In experiments on Ni2GeO4 (spinel, Fd-3m) at ambient pressure, the ordered moment is 2.2 μB (for Ni, neutron diffraction). Within TASK, Ni2GeO4 [Fd-3m] (at 7.5 GPa) is found to have a largest local spin magnetic moment μ_spin of 1.713 Bohr magnetons.
Within HSE06, AgF3 [C2/c] is found to have a calculated lowest direct bandgap of 2.11 eV and a calculated energy gap including spin-orbit interaction of 1.90 eV.
Within r2SCAN, Gd2YNi3Al3 [Amm2] is found to have a mean Bader basin volume V_Bader of Gd of 17.8 Å³, a mean Bader basin volume V_Bader of Y of 15.5 Å³, a mean Bader basin volume V_Bader of Ni of 23.0 Å³ and a mean Bader basin volume V_Bader of Al of 14.5 Å³.
ordered Cd₀.₇₅Zn₀.₂₅Se₀.₇₅Te₀.₂₅ [No. 8] was studied in LDA, where its calculated direct band gap equals 0.181 eV.